Task: estimate the r2SCAN meta-GGA result for ScCuCaTeS₂ (Cmcm).
Answer: energy separation ΔE to the next valence band 0.39 eV

Q: What does r2SCAN meta-GGA give for Ti₂ZrCaO₇ (C2)?
A: The energy separation ΔE to the next valence band is 0.20 eV.